{"compound": "Sc2Ir5AlB2", "space_group": "Pmmm", "method": "r2SCAN", "incompressibility [GPa]": 232}
{"compound": "NiPd2Pt2", "space_group": "I4/mmm", "method": "r2SCAN", "incompressibility [GPa]": 219}
{"compound": "Sc6AuZn5", "space_group": "Cmmm", "method": "r2SCAN", "incompressibility [GPa]": 87}
{"compound": "Ta₄W₃", "space_group": "I4/mmm, tetragonal", "method": "PBEsol", "incompressibility [GPa]": 252}
{"compound": "SrCu₃P₂", "space_group": "C2/m, monoclinic", "method": "r2SCAN", "incompressibility [GPa]": 67}
{"compound": "Bi₃MnSe₆", "space_group": "R3, rhombohedral", "method": "r²SCAN+rVV10", "incompressibility [GPa]": 54}
{"compound": "dolomite-type MgCdC2O6", "space_group": "R-3", "method": "MACE-MPA-0 (machine-learned potential)", "incompressibility [GPa]": 101}
{"compound": "PtVO₄", "space_group": "I4₁md, tetragonal", "method": "r2SCAN", "incompressibility [GPa]": 262}
{"compound": "Cs₆Cr₂O₇", "space_group": "P2₁/c, monoclinic", "method": "r²SCAN+U", "incompressibility [GPa]": 34}
{"compound": "Cu₂In₃Bi", "space_group": "Fmm2, orthorhombic", "method": "PBEsol", "incompressibility [GPa]": 72}
{"compound": "AgGaI₄", "space_group": "I4̄, tetragonal", "method": "LDA", "incompressibility [GPa]": 14}
{"compound": "Pd₉InGa₂", "space_group": "P4/mmm, tetragonal", "method": "r2SCAN", "incompressibility [GPa]": 171}
{"compound": "La2ScTe", "space_group": "R-3m", "method": "SevenNet-l3i5 (machine-learned potential)", "incompressibility [GPa]": 35}
{"compound": "rock-salt ZrN", "method": "vdW-DF2", "incompressibility [GPa]": 220, "lab value": "bulk modulus 249 GPa (cubic rocksalt)"}
{"compound": "Ti₂WPd", "space_group": "Fm3̄m, cubic", "method": "r2SCAN", "incompressibility [GPa]": 191}
{"compound": "Ti₄AgZn₅", "space_group": "P4/mmm, tetragonal", "method": "r2SCAN", "incompressibility [GPa]": 114}
{"compound": "MgScIrPt", "space_group": "F4̄3m, cubic", "method": "PBEsol", "incompressibility [GPa]": 157}
{"compound": "Al₂SiSe", "space_group": "I4̄2d, tetragonal", "method": "LDA", "incompressibility [GPa]": 66}
{"compound": "Sr8Rh3TaO16", "space_group": "I-4", "method": "r2SCAN", "incompressibility [GPa]": 138}
{"compound": "YTi₂TaO₈", "space_group": "C2/m, monoclinic", "method": "r2SCAN", "incompressibility [GPa]": 148}
{"compound": "CsSc16Hf6Te36", "space_group": "P2/m", "method": "r²SCAN+rVV10", "incompressibility [GPa]": 20}
{"compound": "Nb2As3", "space_group": "C2/m", "method": "r2SCAN", "incompressibility [GPa]": 95}
{"compound": "AgAsSeS", "space_group": "Pm, monoclinic", "method": "r2SCAN", "incompressibility [GPa]": 41}
{"compound": "Mg₂NiAu₃", "space_group": "R3̄m, rhombohedral", "method": "EAM (force field)", "incompressibility [GPa]": 112}